copper gallium aluminum sulfide Cu2GaAlS4 (I-4) by r²SCAN => computed least direct gap 1.71 eV
BaCdF4 (P4/mmm) by PBEsol => mean electron effective mass 0.49 m_e
niccolite (AsNi), 10 GPa by PBEsol (remark: doubtful) => mean Fermi velocity 5.814 10⁵ m/s
CaF2-type CoSi2, -3% axial strain in the [001] direction by r²SCAN => resistivity from phonons at 300 K (in the basal plane) 8.731 μΩ cm, resistivity from phonons at 300 K (along c) 9.543 μΩ cm, electron-phonon coupling constant λ 0.390, electrons' mean free path at 300 K 11.01 nm; vs expt.: unstrained CoSi2 (Fm-3m): resistivity 15 μΩ cm (single crystal, 298 K, high residual resistivity from defects); unstrained CoSi2 (fluorite, Fm-3m): resistivity 15 μΩ cm (298 K, approximate)
intermetallic CuAl3 (I4/mmm) by r²SCAN => phonon-limited resistivity at 300 K 4.4 μΩ cm
Ruddlesden–Popper K2O7SrTa2 by HSE06 => formation energy -2.83 eV/atom
InGaSe3 (Cc) by r²SCAN => net magnetic moment 0.00 μB/atom
intermetallic PdAgSn2 (P-3m1), cell parameters taken from PdNiSn2 by optB86b-vdW => density of states within about 0.2 eV of the Fermi level 0.301 states/eV per atom, mean Fermi velocity 10.99 10⁵ m/s
intermetallic Ba2Sc3Rh9 (Immm) by r²SCAN => volume 19.0 Å³/atom
beryllium manganese aluminum oxide BeMnAlO4 (Pnma) by r2SCAN+U => density 4.20 g/cm³
rubidium tin fluoride Rb2SnF6 (P-3m1) by r²SCAN => formation energy -3.00 eV/atom
BrCl3O3Ta2 (C2/m) by r2SCAN+D4 => formation energy -2.27 eV/atom
MgLi2O2 (P-3m1) by HSE06 => computed smallest direct gap 6.971 eV
TiWN (P4/nmm) by PET-MAD-S 1.6 (machine-learned potential) => volume 12.0 Å³/atom
calcium gallium arsenide CaGa2As2 (R-3m) by rev-vdW-DF2 => formation energy -0.67 eV/atom
Ca3NSb (Pm-3m), +1.6% uniaxial strain along [001], other dimensions held by RPBE => hole mass (harmonic mean over directions) 0.179 m_e, energy relative to the unstrained cell 2.127 meV/atom, uniaxial stress, positive in tension 1.709 GPa